| compound | space group | method | result |
|---|---|---|---|
| CuHgInI6 | C2 | r²SCAN+rVV10 | unit cell volume 1616 Å³; number of atoms in the cell 36 |
| TaCo3 | Pmmn | PET-OMat-S (machine-learned potential) | unit cell volume (8 atoms) 97.00 Å³ |